Computed values

DFT-r2SCAN run on GaCo5 [P4/mmm, #123] finished: unit cell volume = 136.1 Å³, number of atoms in the cell = 12
DFT-r2SCAN run on CuPdSc [I4mm, #107] finished: unit cell volume = 94.99 Å³, number of atoms in the cell = 6
r2SCAN+rVV10 run on L12 Ir3Sc finished: unit cell volume = 59.60 Å³, number of formula units Z = 1, volume per atom = 14.90 Å³
DFT-r2SCAN run on Ru4Nb4Si7 [I4/mmm, #139] finished: unit cell volume = 865.2 Å³, number of formula units Z = 4
DFT-PBEsol run on NbLiF3 [P63/mmc, #194] finished: unit cell volume (10 atoms) = 173.8 Å³, volume per atom = 17.38 Å³
DFT-r2SCAN run on Cr2KH6 [I41/amd, #141] finished: unit cell volume = 377.6 Å³, number of formula units Z = 4, volume per atom = 10.49 Å³
vdW-DF-cx run on GaZnNO [Pmc21, #26] finished: unit cell volume = 95.05 Å³, number of formula units Z = 2
r2SCAN+rVV10 run on MnHfAs [Pnma, #62] finished: unit cell volume = 189.0 Å³, number of formula units Z = 4
r2SCAN+U run on VAs2O7 [P21, #4] finished: unit cell volume (20 atoms) = 275.0 Å³
DFT-r2SCAN run on Ni2Co [C2/c, #15] finished: unit cell volume (12 atoms) = 127.0 Å³
DFT-HSE06 run on Ag2GeS2 [C2/m, #12] finished: unit cell volume (Z = 4) = 467.6 Å³
DFT-r2SCAN run on Au7Al3 [C2/m] finished: unit cell volume (20 atoms) = 345.1 Å³
DFT-r2SCAN run on CoZr2Ge2 [C2/m, #12] finished: unit cell volume (20 atoms) = 335.4 Å³, volume per atom = 16.77 Å³
DFT-PBEsol run on Ge3C [P-4m2, #115] finished: unit cell volume (4 atoms) = 67.31 Å³, volume per atom = 16.83 Å³
DFT-PBEsol run on Ir3Zr [P63/mmc, #194] finished: unit cell volume = 122.5 Å³, number of formula units Z = 2
M06-SX run on ZnSrCs2I2Br4 [I4/mmm, #139] finished: unit cell volume (Z = 2) = 768.1 Å³, volume per atom = 38.41 Å³